* 4H-SiC with an amorphous Nb$_{0.6}$Dy$_{0.4}$O$_{2.1}$ overlayer: dielectric-dependent PBE0 (remark: a learned potential made the glass; 4f levels left out) calculated E$_{g}$,ins 5.21 eV